{"compound": "CeCuOSe", "space_group": "P4/nmm", "method": "DFT (r2SCAN)", "shortest Ce–O bond length [angstrom]": 2.35, "shortest Cu–Se bond length [angstrom]": 2.50}
{"compound": "YGeS₃", "space_group": "P2₁/c", "method": "DFT (r2SCAN)", "shortest Ge–S bond length [angstrom]": 2.20, "shortest Y–S bond length [angstrom]": 2.77}
{"compound": "Sr₂Ni₅Si₄", "space_group": "C2/m", "method": "DFT (r2SCAN)", "shortest Ni–Si bond length [angstrom]": 2.20, "NN Ni–Ni separation [angstrom]": 2.41, "shortest Sr–Si bond length [angstrom]": 3.21}
{"compound": "CaAg₂PuS₄", "space_group": "I4̄m2", "method": "DFT (r2SCAN)", "shortest Pu–S bond length [angstrom]": 2.72, "shortest Ag–S bond length [angstrom]": 2.73, "shortest Ca–S bond length [angstrom]": 2.74}
{"compound": "Sc₅Ir₄Pt", "space_group": "P4/mmm", "method": "DFT (r2SCAN)", "shortest Sc–Ir bond length [angstrom]": 2.78, "shortest Sc–Pt bond length [angstrom]": 2.84}
{"compound": "ScTiFeCo", "space_group": "F4̄3m", "method": "DFT (r2SCAN)", "shortest Sc–Co bond length [angstrom]": 2.63, "shortest Sc–Fe bond length [angstrom]": 2.63, "shortest Ti–Fe bond length [angstrom]": 2.63}
{"compound": "Fe6GaB2", "space_group": "Immm", "method": "DFT (r2SCAN)", "NN B–B separation [angstrom]": 1.73, "shortest Fe–B bond length [angstrom]": 2.10, "shortest Fe–Ga bond length [angstrom]": 2.42}
{"compound": "Rb2LaSmO4", "space_group": "P2/m", "method": "DFT (r2SCAN)", "shortest Sm–O bond length [angstrom]": 2.38, "shortest La–O bond length [angstrom]": 2.45, "shortest Rb–O bond length [angstrom]": 2.94}